The (110) surface of chalcopyrite MgSnAs2 in I-42d (sites: 1) was studied in the study of adsorption in the RPA (on RPBE's orbitals and r2SCAN+rVV10's structures), where its RPA adsorption energy of H equals 0.04 eV.